Calculated properties

| formula | symmetry | method | ω$_{p}$ [eV] | root-mean-square Fermi velocity [×10⁵ m/s] | bulk resistivity × electron mean free path [×10⁻¹⁶ Ω m²] | plasma frequency along the direction where it is lowest [eV] | maximum plasma frequency [eV] | product of resistivity and electron mean free path along the most favourable axis [×10⁻¹⁶ Ω m²] |
|---|---|---|---|---|---|---|---|---|
| La5MgSn3 | P63/mcm | DFT-r2SCAN | 2.04 | 3.05 | 40.3 | 1.46 | 2.86 | 23.3 |